Calculated properties

RbSb₂PO₁₂S₂ (space group P1̄), mobile holes (h⁺) by r2SCAN + SOC -> Seebeck coefficient at 600 K (doping 1e+18 per cm³) 748 μV/K, Seebeck coefficient at 600 K (doping 1e+19 per cm³) 549 μV/K, Seebeck coefficient at 600 K (doping 1e+20 per cm³) 350 μV/K, Seebeck coefficient at 600 K (doping 1e+21 per cm³) 151 μV/K